Calculated properties

* RuReNb2 (Fm-3m, no. 225): r²SCAN unit cell volume (16 atoms) 256.2 Å³, volume per atom 16.01 Å³
* NiMnCoCu (P4mm, no. 99): PET-OMat-S (machine-learned potential) unit cell volume (4 atoms) 45.94 Å³
* Al2Cu2PtAg3 (Fmmm, no. 69): PET-MAD-S 1.6 (machine-learned potential) unit cell volume 471.7 Å³, number of formula units Z 4, volume per atom 14.74 Å³
* BaSrPdO3 (Imm2): r²SCAN unit cell volume (12 atoms) 195.7 Å³